r²SCAN+rVV10 and r²SCAN run on CuInSiTe4 (I-4, no. 82) finished: hole Frohlich coupling = 0.319, hole polaron binding = 6.4 meV, hole polaron mass = 0.50 m_e, mean longitudinal polar phonon = 20 meV
r2SCAN meta-GGA run on DyNbO4 (C2/c) finished: hole Frohlich coupling = 3.80, hole polaron binding = 269 meV, mean longitudinal polar phonon = 67 meV